- Al3 Ga1 Mn16 Ti4 in P4̄3m: r²SCAN unit cell volume 289.5 Å³, number of formula units Z 1
- Mn1 Nb2 Si3 in P6₃/mmc: r²SCAN unit cell volume (Z = 2) 160.7 Å³
- Br2 Pb1 in Cmce: rev-vdW-DF2 (remark: doubtful: a label or description may not fit the structure that was computed) unit cell volume (Z = 4) 434.3 Å³
- Cr2 N1 Pt1 V1 in P4/mmm: r²SCAN unit cell volume (5 atoms) 60.25 Å³
- As7 Rh12 Th2 in P3̄: r²SCAN unit cell volume 338.9 Å³, number of atoms in the cell 21
- Ni2 Pd1 Ta1 in I4/mmm: r²SCAN unit cell volume (8 atoms) 105.0 Å³
- Cl6 Re1 Tl1 in C2/c: r2SCAN+rVV10 unit cell volume (Z = 4) 785.9 Å³
- Ni1 Pd1 in P4/nmm: PBE unit cell volume 52.84 Å³, number of atoms in the cell 4